1. C7Y4 [P2_1/c], electrons: HSE06+SOC highest power factor over relaxation time (300 K) 13 ×10¹⁰ W/(m K² s), highest power factor over relaxation time (600 K) 28 ×10¹⁰ W/(m K² s), highest power factor over relaxation time (900 K) 37 ×10¹⁰ W/(m K² s)
2. zircon-type CaCrO4, F dopant on an O site, in the growth that favours it most: r2SCAN with HSE06 band edges formation energy with Fermi level in mid gap 0.87 eV
3. C2CaK2O6 [R-3m]: AM05 isotropic shear modulus 21.5 GPa, isotropic Young's modulus 54.8 GPa, isotropic Poisson's ratio 0.274, elastic constant C11 108 GPa, elastic constant C12 31.0 GPa, elastic constant C13 20.7 GPa
4. SrCaPd2Ga [P2], 2 + 2 superlattice: HSE06 hybrid DFT (remark: doubtful: it includes the strain energy of another functional's geometry) formation energy -0.81 eV per atom
5. NdPt5 [P6/mmm]: r2SCAN meta-GGA permittivity at 633 nm (ε1) -7.4, permittivity at 633 nm (ε2) 25
6. MgHf2O5 [Cmcm], F on O's site, site 8f at 0 0.05 0.11: r2SCAN with HSE06 band edges zero phonon line (hole capture at charge 0) 5.46 eV, relaxation energy (hole capture at charge 0) 1.17 eV, mean phonon energy (hole capture at charge 0) 71 meV, lower bound on the Huang Rhys factor (hole capture at charge 0) 16.4, classical barrier to nonradiative capture (hole capture at charge 0) 3.92 eV, emission peak if radiative (hole capture at charge 0) 4.29 eV
7. AgCuGa2Se2Te2 [C2]: r2SCAN+rVV10 mean phonon frequency (Ag) 83 cm-1, mean phonon frequency (Cu) 116 cm-1, mean phonon frequency (Ga) 166 cm-1, mean phonon frequency (Te) 121 cm-1, mean phonon frequency (Se) 152 cm-1
8. AuGaTi [P-6m2]: PET-MAD-S 1.6 (machine-learned potential) (remark: doubtful: it relaxed to a cell whose proportions differ from the given one's by over 8%) volume 16.8 Å³ per atom
9. Lu2O5Ti [C2/c]: r2SCAN meta-GGA calculated band gap 3.31 eV
10. BiCl6Sc [C2]: r2SCAN+rVV10 shifted to the HSE06 gap refractive index at long wavelengths 1.94, electronic permittivity 3.78, refractive index at 589 nm 2.00, birefringence at long wavelengths 0.084, birefringence at 589 nm 0.097, Abbe number 23
11. Fe3(HPO4)4·4H2O [P21/c]: r2SCAN+U gap slope with pressure -15.2 meV/GPa, calculated gap slope with log volume 0.83 eV, calculated least direct gap slope with log volume 0.83 eV, log moment slope with log volume 0.00, hydrostatic bulk modulus 54.3 GPa
12. Cr2O24P6SbTi3 [P1]: r2SCAN+U elastic constant (C44) 41.1 GPa, elastic constant (C55) 45.9 GPa, elastic constant (C66) 41.6 GPa, elastic constant (C14) -14.4 GPa, elastic constant (C15) -8.4 GPa, elastic constant (C16) -10.9 GPa
13. IrRhSr6 [Amm2]: r2SCAN+rVV10 layer spacing in the crystal 6.87 Å, shortest contact between layers 4.32 Å
14. ZnMnTe2 [P-4m2]: r2SCAN+rVV10 bulk over shear modulus 2.73, longitudinal sound speed 3.62 km/s, transverse sound speed 1.79 km/s, mean sound speed 2.01 km/s, Debye temperature 194 K, minimum lattice thermal conductivity 0.42 W/(m K)
15. Co3FeNi2 [P2/m]: PET-OMat-S (machine-learned potential) lowest optical phonon at the zone centre (negative if imaginary) 113.5 cm⁻¹
16. BaMgOPb2 [P4/mmm]: DFT (PBEsol) lowest optical phonon at the zone centre (negative if imaginary) -125.2 cm⁻¹